Task: estimate the r2SCAN+U result for Na3Li3Cr2F12 garnet.
Answer: formation energy from the elements -3.13 eV per atom

Q: What does r2SCAN+rVV10 with HSE06 band edges give for Ti_Li in Li3TlTiS4 in P-43m?
A: The (+3/+2) defect level above the top of the valence band is 0.25 eV, the (+3/+2) defect level below the bottom of the conduction band is 3.36 eV, the (+2/+1) defect level above the top of the valence band is 0.91 eV, the (+2/+1) defect level below the bottom of the conduction band is 2.70 eV, the (+1/0) defect level above the top of the valence band is 2.61 eV and the (+1/0) defect level below the bottom of the conduction band is 1.00 eV.